According to r2SCAN, trigonal La1 O6 Sc1 Te1 (space group #163) (at 600 kelvin) has a grain-interior phonon thermal conductivity parallel to a at 100 nm grain size of 2.8 W m⁻¹ K⁻¹, a lattice thermal conductivity along the b axis within a single 100 nm grain of 2.8 W m⁻¹ K⁻¹ and a single-grain lattice thermal conductivity κl (c axis, 100 nm grain) of 2.3 W m⁻¹ K⁻¹. According to r2SCAN, the (001) facet of orthorhombic Al5 Co6 Ga1 (space group #65) (GaAl2 termination above 3 Co) has a vacuum work function of 3.8 eV. According to r2SCAN, cubic Cr1 P1 Te1 (space group #198) has an electron density-of-states effective mass of 3.5 mₑ, a 300 K effective density of conduction-band states NC of 1.7e+20 per cm³, an energy separation to the next conduction band of the same spin of 0.00 eV, a separation between Ec↑ and Ec↓ of 0.30 eV, an effective mass of a hole (m*h) of 0.36 mₑ and a hole density-of-states effective mass of 1.2 mₑ. According to r2SCAN, Ba(O2)F (space group Cm) has a magnetic moment of 0.2 Bohr magnetons per atom. At the PET-OMAD-S (machine-learned potential) level, Hf2V3Pt (space group R-3m) (+0.75% uniaxial strain along [0001]) shows a lowest zone-center optical phonon frequency (negative if imaginary) of 106.3 cm^-1. According to r2SCAN+rVV10, a cubic LaTe(100)/perovskite YScO3(100) junction has a shortest interatomic distance across the interface of 2.29 Å and a potential step due to the interface dipole of 0.0869 eV. According to r2SCAN+rVV10, monoclinic As1 Ba1 Zn1 (space group #12) has a DOS at the Fermi level of 0.059 per eV per atom. According to r2SCAN+rVV10, the (100) facet of tetragonal La1 Pt1 Sc1 (space group #129) has a vacuum work function of 2.9 eV.